We ran r2SCAN on the potassium magnesium antimonide K₂MgSb (P4/nmm, No. 129) and found that its ΔR between polarizations at 555 nm is 3 points.
When Ti7N8 (Fm-3m) is calculated with r2SCAN, the ΔR between polarizations at 555 nm is 0 points.